Calculated properties

We ran r²SCAN on TlY(AsO4)2 [I-4m2] and found that its electric field gradient Vzz at Tl is -4.09 ×10²¹ V/m², its Tl quadrupolar asymmetry parameter ηQ is 0.00, its electric field gradient Vzz at Y is -2.00 ×10²¹ V/m² and its Y quadrupolar asymmetry parameter ηQ is 0.00.
We ran r²SCAN+rVV10 on Na2LiTaSe4 [P-42m] and found that its electric field gradient Vzz at Se is 1.14 ×10²¹ V/m² and its Se quadrupolar asymmetry parameter ηQ is 0.18.
We ran r²SCAN on RuS3O9 [Cc] and found that its electric field gradient Vzz at Ru is -10.6 ×10²¹ V/m², its Ru quadrupolar asymmetry parameter ηQ is 0.26, its magnitude of CQ(Ru) is 118 MHz and its highest Ru NQR frequency is 34.9 MHz.
When CaRh2Ga9 [P6/mmm] is calculated with r²SCAN, the electric field gradient Vzz at Ca is -0.44 ×10²¹ V/m², the Ca quadrupolar asymmetry parameter ηQ is 0.00, the magnitude of CQ(Ca) is 0.431 MHz and the highest Ca NQR frequency is 0.092 MHz.
When Ag8SiTe6 [Pmn21] is calculated with r²SCAN+rVV10, the electric field gradient Vzz at Si is 0.41 ×10²¹ V/m² and the Si quadrupolar asymmetry parameter ηQ is 0.88.
When AgNp2I8 [C2/m] is calculated with r²SCAN+rVV10, the electric field gradient Vzz at Ag is 1.47 ×10²¹ V/m² and the Ag quadrupolar asymmetry parameter ηQ is 0.17.
When Sr2Rh3Sn4 [Fmmm] is calculated with r²SCAN, the electric field gradient Vzz at Sr is 5.19 ×10²¹ V/m², the Sr quadrupolar asymmetry parameter ηQ is 0.48, the magnitude of CQ(Sr) is 38.2 MHz, the highest Sr NQR frequency is 6.26 MHz, the electric field gradient Vzz at Sn is -15.8 ×10²¹ V/m² and the Sn quadrupolar asymmetry parameter ηQ is 0.25.
We ran r²SCAN on Sc2MnGa8 [P4/mmm] and found that its electric field gradient Vzz at Sc is -0.01 ×10²¹ V/m², its electric field gradient Vzz at Mn is -2.11 ×10²¹ V/m², its Mn quadrupolar asymmetry parameter ηQ is 0.00, its magnitude of CQ(Mn) is 16.9 MHz and its highest Mn NQR frequency is 5.06 MHz.
We ran r²SCAN on TiRhAuZn [P4mm] and found that its electric field gradient Vzz at Zn is -0.30 ×10²¹ V/m², its Zn quadrupolar asymmetry parameter ηQ is 0.00, its magnitude of CQ(Zn) is 0.893 MHz and its highest Zn NQR frequency is 0.268 MHz.
We ran r²SCAN on La2Ni2Ga [Cmmm] and found that its electric field gradient Vzz at La is -6.76 ×10²¹ V/m², its La quadrupolar asymmetry parameter ηQ is 0.64, its magnitude of CQ(La) is 33.7 MHz, its highest La NQR frequency is 6.90 MHz, its electric field gradient Vzz at Ni is 6.07 ×10²¹ V/m² and its Ni quadrupolar asymmetry parameter ηQ is 0.53.
We ran r²SCAN on Ca3RuGa3Ge2 [P-62m] and found that its electric field gradient Vzz at Ca is 1.21 ×10²¹ V/m², its Ca quadrupolar asymmetry parameter ηQ is 0.66, its magnitude of CQ(Ca) is 1.19 MHz, its highest Ca NQR frequency is 0.244 MHz, its electric field gradient Vzz at Ru is -11.6 ×10²¹ V/m² and its Ru quadrupolar asymmetry parameter ηQ is 0.00.
We ran r²SCAN on YbFe2Ge2 [I4/mmm] and found that its electric field gradient Vzz at Fe is 0.34 ×10²¹ V/m², its Fe quadrupolar asymmetry parameter ηQ is 0.00, its electric field gradient Vzz at Ge is 6.61 ×10²¹ V/m², its Ge quadrupolar asymmetry parameter ηQ is 0.00, its magnitude of CQ(Ge) is 31.3 MHz and its highest Ge NQR frequency is 5.22 MHz.